Computed values

[r2SCAN] Sr3FeRhO7 (I4mm, #107): shortest Fe–O bond length = 1.88 Å, shortest Rh–O bond length = 1.94 Å, shortest Sr–O bond length = 2.45 Å
[G₀W₀@r2SCAN (with r2SCAN's spin-orbit coupling added)] wurtsalt ZnZrN2 (P3m1): calculated smallest direct gap from G0W0 with spin-orbit coupling = 3.82 eV, calculated energy of the minimum direct gap above E_g in G₀W₀ with SO coupling = 0.69 eV
[r2SCAN] PbGaO(BO3) (Pnma, #62): electron m* (∥ b) = 0.47 m_e, electron effective mass along [001] = 1.1 m_e, electron effective mass along [100] = 2.1 m_e
[r2SCAN] LaPdAl4 (Cmcm, #63): stiffness coefficient c44 = 49.2 GPa, stiffness coefficient c55 = 71.4 GPa, stiffness coefficient c66 = 53.3 GPa
[HSE06+SOC] BaLa2PtO5 (P4/mbm, #127), holes: thermopower at 900 K for a doping level of 1e+18 cm⁻³ = 801 uV/K, thermopower at 900 K for a doping level of 1e+19 cm⁻³ = 603 uV/K, thermopower at 900 K for a doping level of 1e+20 cm⁻³ = 405 uV/K, thermopower at 900 K for a doping level of 1e+21 cm⁻³ = 207 uV/K
[PBEsol] CaMgS2O8 (P-3m1, #164): average ε_∞ = 2.608, n_∞ (orientational average) = 1.615, birefringence (n_e − n_o) = -0.045
[r2SCAN] Nd2Mn3Cu9As7 (P-6, #174): ρλ figure of merit along the worst transport axis = 209 ×10⁻¹⁶ Ω m², spin polarization of the current = -1 %
[r2SCAN+U] NiCrO4 (C2/m, #12): average Bader volume per Ni atom = 8.7 Å^3, average Bader volume per Cr atom = 7.2 Å^3, average Bader volume per O atom = 13.8 Å^3